Calculated properties

1. YMg4Pd15 (P4/mmm): r²SCAN Y 4d orbital occupancy per atom 2.0, occupied Y 4d band center relative to the Fermi level -2.84 eV, Pd 4d orbital occupancy per atom 9.4, occupied Pd 4d band center relative to the Fermi level -2.55 eV
2. tetragonal zinc iron selenide (Zn₂₅Fe₂Se₂₇) (I4̄m2), middle pair: r²SCAN (remark: doubtful: the cells may differ in a second way, such as a distortion that only some of them made, so their differences needn't come from the stated change) energy of the pair relative to the two isolated defects -0.354 eV
3. trigonal rubidium lithium chromium oxide (RbLiCrO₄) (P31c): r²SCAN (remark: signs depend on the cell's orientation) piezoelectric modulus d11 5.6 pC/N, piezoelectric modulus d15 2.1 pC/N, piezoelectric modulus d31 4.5 pC/N, piezoelectric modulus d33 -6.4 pC/N
4. Ca2SiB2O7 (P-421m), interstitial O: r2SCAN with HSE06 band edges N_unpaired (q = +2) 0.00, N_unpaired (q = +1) 1, N_unpaired (q = 0) 0.00, N_unpaired (q = -1) 1, N_unpaired (q = -2) 0.00
5. Rh4CuGe2 (R-3m): r²SCAN bulk elastic modulus 210 GPa
6. monoclinic lithium calcium yttrium sulfide (LiCaYS₃) (C2/m): r²SCAN Vzz(Li) -0.137 ×10²¹ V/m², EFG asymmetry parameter η at the Li site 0.40, absolute value of the nuclear quadrupole coupling constant of lithium 0.133 MHz, position of the highest-frequency peak in the lithium NQR spectrum 0.068 MHz, Vzz(Ca) 1.38 ×10²¹ V/m², EFG asymmetry parameter η at the Ca site 0.61
7. monoclinic Ba₂SiSe₄ (P2₁/m), Br dopant on a Se site (Br(Se)), site 2e at 0.64 0.25 0.95: r2SCAN+rVV10 with HSE06 band edges E_ZPL (hole capture, initial charge 0) 1.88 eV, relaxation energy E_rel (hole capture, initial charge 0) 1.15 eV, avg. phonon energy (h⁺ capture at q = 0) 20 meV, Huang–Rhys factor S (lower bound, hole capture, q = 0) 57.3, classical NMP hole-capture barrier (initial charge state 0) 0.11 eV, free-to-bound emission peak (radiative hole capture, initial q = 0) 0.73 eV
8. orthorhombic francium beryllium hydride (Fr₂BeH₄) (Pnma), neutral H vacancy (V(H)), site 4c at 0.42 0.25 0.6, H-rich: r²SCAN unrelaxed defect formation energy 1.46 eV, ΔM_net 1 Bohr magnetons
9. rhombohedral rubidium praseodymium indium bromide (RbPrIn₂Br₆) (R3): r2SCAN+rVV10 (remark: 4f levels left out) ΔE_hull 85 meV/atom, density 4.10 g cm⁻³
10. monoclinic LiNiO₂ (lithium nickel oxide) (C2/m): r2SCAN+U shifted to the HSE06 gap long-wavelength index of refraction 2.37, high-frequency dielectric constant ε∞ 5.60, index of refraction at 589 nm 2.60, Δn(λ → ∞) 0.511, optical birefringence at 589 nm 0.584, absorption threshold for vertical transitions at α = 1 μm⁻¹ 2.60 eV
11. zinc-blende gallium arsenide (F4̄3m), O-vacancy pair (O(As)–V(As)): HSE (remark: the host may rearrange around O_As–v_As(+2); O_As–v_As can rearrange into a lower defect) metastable charge-state transition level (+1/+2) referenced to the VBM 0.48 eV, metastable charge-state transition level (+1/+2) under the CBM 0.87 eV
12. Ge3SeS2 (P21/m): r2SCAN+rVV10 effective mass of holes at 9° to the bc-plane normal 0.40 mₑ, mh* (∥ b) 0.92 mₑ, mh at 9° to [001] 2.2 mₑ
13. SrCu2Al3 (Cmcm): r²SCAN 450 nm reflectance 60 %, 550 nm reflectance 59 %, 633 nm reflectance 57 %, 650 nm reflectance 57 %
14. BaCu4Te2 (Cmmm), (111) surface: GGA-PBEsol E_surf 0.5 J/m2
15. rhombohedral NaTi₂(AsO₄)₃ (R3̄c): r²SCAN formation enthalpy -2.1 eV per atom
16. rhombohedral SbSiTe₃ (R3̄): r2SCAN+rVV10 net magnetization 0.0 μB/atom
17. monoclinic SrMgB₂O₅ (P2₁/c), at 300 K: r²SCAN a-axis lattice thermal conductivity of a single 100 nm grain 1.4 W/m·K, b-axis lattice thermal conductivity of a single 100 nm grain 2.2 W/m·K, c-axis κph within one 100 nm crystallite 2.0 W/m·K
18. Ba2CuIn7 (P-4m2): r²SCAN theoretical electronic band gap 0.0 eV
19. triclinic lithium manganese fluoride (Li₄MnF₇) (P1̄): r2SCAN+U hole effective mass at 2° from the b axis 2.7 mₑ, hole effective mass at 24° from the normal to the ab plane 32 mₑ
20. monoclinic CoSn₃(PO₄)₄ (Pm): r2SCAN+U shifted to the HSE06 gap theoretical absorption edge offset above Eg 0.82 eV, absorption threshold for vertical transitions at α = 10 μm⁻¹ 3.14 eV, absorption coefficient at 589 nm from direct transitions 0.00 per μm, η_max of an ideal 0.5 μm thick solar cell (direct transitions only) 3.9 %
21. orthorhombic lithium strontium copper oxide (LiSr₇Cu₂₄O₃₂) (Cmm2): r2SCAN+U V/N 13 Å^3/atom
22. L12 TiPd₃: HSE lowest zone-center optical phonon frequency (negative if imaginary) 127.0 cm^-1
23. rhombohedral Sc₂Pd₃In₂ intermetallic (R3̄m): r²SCAN 450 nm reflectance 47 %, 550 nm reflectance 52 %, 633 nm reflectance 54 %, 650 nm reflectance 56 %
24. InCu4Sn (F-43m): HSE V/N 15 Å^3/atom